PBEsol+DMFT gives a hydrogen substitutional on oxygen (HO) (site 1 of 3) in langasite-type Ba3Ga3Si2NbO14 (7.14% H) a largest lasting moment of a d shell in the paramagnet of 0.885 μB and a largest instantaneous moment of a d shell of 1.459 μB.
PBEsol+DMFT predicts that orthorhombic Mn2CoSn3 (space group Cmmm) has a largest lasting moment of a d shell in the paramagnet of 2.423 μB and a largest instantaneous moment of a d shell of 2.871 μB.
PBEsol+DMFT gives neutral selenium on the silicon site (SeSi) in tetragonal ordered Zr0.5Ti0.5SiSe (space group P4mm) (24-atom cell) a largest lasting moment of a d shell in the paramagnet of 0.115 μB and a largest instantaneous moment of a d shell of 1.570 μB.
PBEsol+DMFT predicts that hexagonal NbAu2 (space group P6/mmm) has a largest lasting moment of a d shell in the paramagnet of 0.097 μB, a largest instantaneous moment of a d shell of 1.772 μB and a mass enhancement of the quasiparticles of 1.116.
PBEsol+DMFT predicts that Hf2VGe2 (space group P4/mbm) has a largest lasting moment of a d shell in the paramagnet of 0.550 μB, a largest instantaneous moment of a d shell of 1.973 μB and a mass enhancement of the quasiparticles of 1.375.
PBEsol+DMFT gives monoclinic ZrMoSn2S8 (space group C2/m) a largest lasting moment of a d shell in the paramagnet of 1.153 μB and a largest instantaneous moment of a d shell of 2.032 μB.